PET-OMat-S (machine-learned potential) gives HfRhPtGa [I-4m2, No. 119] an elastic tensor component C44 of 62.60 GPa and a VRH Poisson's ratio of 0.406.